{"formula": "NiIr5", "sg": "Cm", "xc": "r2SCAN", "product of resistivity and electron mean free path along the least favourable axis [×10⁻¹⁶ Ω m²]": 13.2}
{"formula": "In3AgCa6", "sg": "P2_1/m, no. 11", "xc": "r2SCAN", "product of resistivity and electron mean free path along the least favourable axis [×10⁻¹⁶ Ω m²]": 97.7}
{"formula": "Zr6C4Sb", "sg": "Cmcm", "xc": "r2SCAN", "product of resistivity and electron mean free path along the least favourable axis [×10⁻¹⁶ Ω m²]": 84.7}
{"formula": "Mg4AuGa", "sg": "P4/mmm", "xc": "r2SCAN", "product of resistivity and electron mean free path along the least favourable axis [×10⁻¹⁶ Ω m²]": 14.7}
{"formula": "RuTiZr", "sg": "Imma, no. 74", "xc": "r2SCAN", "product of resistivity and electron mean free path along the least favourable axis [×10⁻¹⁶ Ω m²]": 16.5}
{"formula": "AlMnPt2", "sg": "P4/mmm, no. 123", "xc": "r2SCAN", "product of resistivity and electron mean free path along the least favourable axis [×10⁻¹⁶ Ω m²]": 38.8}
{"formula": "TiCu2P", "sg": "I41/amd", "xc": "r2SCAN", "product of resistivity and electron mean free path along the least favourable axis [×10⁻¹⁶ Ω m²]": 24.0}
{"formula": "Sn2Pt2CaBa", "sg": "P-3m1, no. 164", "xc": "r2SCAN", "product of resistivity and electron mean free path along the least favourable axis [×10⁻¹⁶ Ω m²]": 64.6}
{"formula": "Au5Rh2La4", "sg": "P2/m, no. 10", "xc": "r2SCAN", "product of resistivity and electron mean free path along the least favourable axis [×10⁻¹⁶ Ω m²]": 37.6}
{"formula": "HfTiRu", "sg": "Amm2", "xc": "r2SCAN", "product of resistivity and electron mean free path along the least favourable axis [×10⁻¹⁶ Ω m²]": 19.3}
{"formula": "HfScN2", "sg": "P4/mmm, no. 123", "xc": "r2SCAN", "product of resistivity and electron mean free path along the least favourable axis [×10⁻¹⁶ Ω m²]": 11.0}
{"formula": "Ca3Pd8Sb", "sg": "R3m", "xc": "r2SCAN", "product of resistivity and electron mean free path along the least favourable axis [×10⁻¹⁶ Ω m²]": 28.9}
{"formula": "CrVB3", "sg": "Cmcm, no. 63", "xc": "r2SCAN", "product of resistivity and electron mean free path along the least favourable axis [×10⁻¹⁶ Ω m²]": 27.6}
{"formula": "Cs2UNpS4", "sg": "P2/m", "xc": "r2SCAN+rVV10", "product of resistivity and electron mean free path along the least favourable axis [×10⁻¹⁶ Ω m²]": 895}
{"formula": "YScRh", "sg": "P21/m", "xc": "r2SCAN", "product of resistivity and electron mean free path along the least favourable axis [×10⁻¹⁶ Ω m²]": 22.0}
{"formula": "Ga2Au4ScCa", "sg": "R-3m, no. 166", "xc": "r2SCAN", "product of resistivity and electron mean free path along the least favourable axis [×10⁻¹⁶ Ω m²]": 18.6}
{"formula": "Zr3Co3Zn", "sg": "Cmcm", "xc": "r2SCAN", "product of resistivity and electron mean free path along the least favourable axis [×10⁻¹⁶ Ω m²]": 29.3}
{"formula": "SnFeLa", "sg": "P4/nmm, no. 129", "xc": "r2SCAN", "product of resistivity and electron mean free path along the least favourable axis [×10⁻¹⁶ Ω m²]": 41.5}
{"formula": "Ag2ScY", "sg": "P4/mmm, no. 123", "xc": "r2SCAN", "product of resistivity and electron mean free path along the least favourable axis [×10⁻¹⁶ Ω m²]": 15.7}
{"formula": "Y2Cu4GaSi3", "sg": "P-4m2", "xc": "r2SCAN", "product of resistivity and electron mean free path along the least favourable axis [×10⁻¹⁶ Ω m²]": 18.3}
{"formula": "PtY4TeSe2", "sg": "P2/m, no. 10", "xc": "r2SCAN+rVV10", "product of resistivity and electron mean free path along the least favourable axis [×10⁻¹⁶ Ω m²]": 33.3}
{"formula": "Ga3Co", "sg": "P4_2/mnm, no. 136", "xc": "r2SCAN", "product of resistivity and electron mean free path along the least favourable axis [×10⁻¹⁶ Ω m²]": 36.3}
{"formula": "Mn2NbTa", "sg": "P4/mmm, no. 123", "xc": "r2SCAN", "product of resistivity and electron mean free path along the least favourable axis [×10⁻¹⁶ Ω m²]": 14.8}
{"formula": "Ga6IrCa", "sg": "P4/mmm, no. 123", "xc": "r2SCAN", "product of resistivity and electron mean free path along the least favourable axis [×10⁻¹⁶ Ω m²]": 19.7}
{"formula": "Al8Mo2Si", "sg": "C2/m, no. 12", "xc": "r2SCAN", "product of resistivity and electron mean free path along the least favourable axis [×10⁻¹⁶ Ω m²]": 27.8}
{"formula": "Ta4Ir5Al", "sg": "Pmmm", "xc": "r2SCAN", "product of resistivity and electron mean free path along the least favourable axis [×10⁻¹⁶ Ω m²]": 27.2}
{"formula": "ZrHfSc", "sg": "I4mm, no. 107", "xc": "r2SCAN", "product of resistivity and electron mean free path along the least favourable axis [×10⁻¹⁶ Ω m²]": 12.5}
{"formula": "Pt5Co", "sg": "Cmmm, no. 65", "xc": "r2SCAN", "product of resistivity and electron mean free path along the least favourable axis [×10⁻¹⁶ Ω m²]": 9.61, "current spin polarization [%]": -3}
{"formula": "MnNi3", "sg": "Pmmm", "xc": "r2SCAN", "product of resistivity and electron mean free path along the least favourable axis [×10⁻¹⁶ Ω m²]": 11.7, "current spin polarization [%]": 58}
{"formula": "Al2CuNi3Zr2", "sg": "P3m1, no. 156", "xc": "r2SCAN", "product of resistivity and electron mean free path along the least favourable axis [×10⁻¹⁶ Ω m²]": 40.8}
{"formula": "Pd5Y4Sr", "sg": "P4/mmm, no. 123", "xc": "r2SCAN", "product of resistivity and electron mean free path along the least favourable axis [×10⁻¹⁶ Ω m²]": 17.9}
{"formula": "Zn3CuSc2", "sg": "Pmm2, no. 25", "xc": "r2SCAN", "product of resistivity and electron mean free path along the least favourable axis [×10⁻¹⁶ Ω m²]": 20.3}